Simulation summary

Calculations on rhombohedral SbAlF₆ in No. 148 with GGA-PBEsol yield a unit-cell volume (hexagonal axes) of 342.1 Å³ and a number of atoms in the cell of 24.
Calculations on orthorhombic NaLiSe in No. 62 with r²SCAN yield a cell volume V of 233.9 Å³, a number of atoms in the cell of 12 and a volume per atom of 19.49 Å³.